DFT results

Formula  Space group  Method  Remark  Result
Cl4F2K2V  C2/m, no. 12  r2SCAN+U+rVV10  -  E_above_hull 0.0 meV/atom; density 2.57 g/cm3
AmCuO6Ra2  I4/mmm, no. 139  r2SCAN+U  -  E_above_hull 0.0 meV/atom; density 9.31 g/cm3; formation energy per atom including spin-orbit coupling -2.444 eV per atom
ScH2Br3  P63/mmc  r2SCAN+rVV10  -  E_above_hull 55 meV/atom; cohesive energy of the solid 3.47 eV per atom; density 3.03 g/cm3
C7H14BiNO2S2  P21, no. 4  r2SCAN+rVV10  -  E_above_hull 139 meV/atom; cohesive energy of the solid 4.21 eV per atom; density 2.55 g/cm3; formation energy per atom including spin-orbit coupling -0.277 eV per atom
As2Ba2O9Te  P-1, no. 2  r2SCAN  -  E_above_hull 0.0 meV/atom; cohesive energy of the solid 4.72 eV per atom; density 4.99 g/cm3; formation energy per atom including spin-orbit coupling -2.023 eV per atom
GaHO4Sr3  I4/mcm, no. 140  r2SCAN  -  E_above_hull 0.0 meV/atom; cohesive energy of the solid 4.87 eV per atom; density 5.09 g/cm3
C10H10Cl6N2Pt  Ibam, no. 72  r2SCAN+rVV10  -  E_above_hull 173 meV/atom; cohesive energy of the solid 4.57 eV per atom; density 2.63 g/cm3; formation energy per atom including spin-orbit coupling -0.294 eV per atom
CdO4Pu  Cmmm, no. 65  r2SCAN  -  E_above_hull 0.0 meV/atom; cohesive energy of the solid 4.83 eV per atom; density 8.34 g/cm3; formation energy per atom including spin-orbit coupling -2.292 eV per atom
Bi2HfNi4Sb2Zr2  I-42m, no. 121  r2SCAN  -  E_above_hull 14 meV/atom; cohesive energy of the solid 4.74 eV per atom; density 9.21 g/cm3; formation energy per atom including spin-orbit coupling -0.529 eV per atom
zinc chromate  P21/c, no. 14  r2SCAN  -  E_above_hull 27 meV/atom; cohesive energy of the solid 4.47 eV per atom; density 3.94 g/cm3
O7Pb2Pu2  Cm, no. 8  r2SCAN+U  -  E_above_hull 142 meV/atom; density 9.35 g/cm3
KPI4  C2  r2SCAN+rVV10  -  E_above_hull 64 meV/atom; cohesive energy of the solid 2.26 eV per atom; density 3.94 g/cm3; formation energy per atom including spin-orbit coupling -0.535 eV per atom
C2KO6Tb  C2/c, no. 15  r2SCAN  4f levels left out  E_above_hull 0.0 meV/atom; density 4.03 g/cm3
FrTl3Br4  Cmmm  r2SCAN+rVV10  -  E_above_hull 59 meV/atom; density 6.11 g/cm3; formation energy per atom including spin-orbit coupling -1.090 eV per atom
C2H8Br2Si2  Pbca  r2SCAN+rVV10  -  E_above_hull 80 meV/atom; cohesive energy of the solid 3.60 eV per atom; density 2.15 g/cm3
AlAs2Cu2GaO10  P21, no. 4  r2SCAN  -  E_above_hull 0.0 meV/atom; cohesive energy of the solid 4.65 eV per atom; density 4.20 g/cm3
Ba2H4Pd  Pnma, no. 62  r2SCAN  -  E_above_hull 0.0 meV/atom; cohesive energy of the solid 3.13 eV per atom; density 5.40 g/cm3
AuCs2O2  I4/mmm, no. 139  r2SCAN+rVV10  -  E_above_hull 26 meV/atom; cohesive energy of the solid 3.28 eV per atom; density 6.16 g/cm3; formation energy per atom including spin-orbit coupling -1.079 eV per atom
Cl2CuO2Pb2  I4/mmm, no. 139  r2SCAN+U+rVV10  -  E_above_hull 32 meV/atom; density 7.69 g/cm3; formation energy per atom including spin-orbit coupling -1.115 eV per atom
K3Ag3As2  R-3m  r2SCAN+rVV10  -  E_above_hull 0.0 meV/atom; cohesive energy of the solid 2.72 eV per atom; density 4.57 g/cm3
Sr2Cu2SeSF2  P4mm  r2SCAN  -  E_above_hull 2 meV/atom; cohesive energy of the solid 4.61 eV per atom; density 5.36 g/cm3
Br5I2Mg2Rb3  I4/mmm, no. 139  r2SCAN+rVV10  -  E_above_hull 7 meV/atom; cohesive energy of the solid 3.14 eV per atom; density 3.97 g/cm3; formation energy per atom including spin-orbit coupling -1.760 eV per atom
AgScSe4U  Imma, no. 74  r2SCAN+rVV10  -  E_above_hull 17 meV/atom; cohesive energy of the solid 4.83 eV per atom; density 6.28 g/cm3; formation energy per atom including spin-orbit coupling -1.369 eV per atom
CsF6GaZn  Imma, no. 74  r2SCAN  -  E_above_hull 0.0 meV/atom; cohesive energy of the solid 4.05 eV per atom; density 4.62 g/cm3
C4H12F3FeN2O4S  P-1, no. 2  r2SCAN+rVV10  -  E_above_hull 128 meV/atom; cohesive energy of the solid 4.23 eV per atom; density 2.20 g/cm3
GaHfLiNi  F-43m, no. 216  r2SCAN  -  E_above_hull 0.0 meV/atom; cohesive energy of the solid 4.37 eV per atom; density 9.49 g/cm3; formation energy per atom including spin-orbit coupling -0.511 eV per atom
Rb2MgZn2S4  C2/m  r2SCAN  -  E_above_hull 17 meV/atom; cohesive energy of the solid 3.28 eV per atom; density 3.57 g/cm3
CsLiO5Si2  P21, no. 4  r2SCAN  -  E_above_hull 0.0 meV/atom; cohesive energy of the solid 5.67 eV per atom; density 3.56 g/cm3
Ba2InSe5Tm  Cmc21, no. 36  r2SCAN+rVV10  4f levels left out  E_above_hull 0.0 meV/atom; density 5.99 g/cm3
Ba6In2Sr  C2/m, no. 12  r2SCAN  -  E_above_hull 56 meV/atom; cohesive energy of the solid 2.35 eV per atom; density 4.15 g/cm3
FrKO3Sn  C2/c, no. 15  r2SCAN  -  E_above_hull 0.0 meV/atom; density 5.93 g/cm3; formation energy per atom including spin-orbit coupling -1.746 eV per atom
KHgCoCl6  C2  r2SCAN+U+rVV10  -  E_above_hull 89 meV/atom; density 3.13 g/cm3; formation energy per atom including spin-orbit coupling -1.045 eV per atom